orthorhombic Ta₃W (space group Immm, #71), Cᵢ defect | r2SCAN (remark: sensitive to the k-mesh) | binding energy of one added C atom: 0.78 eV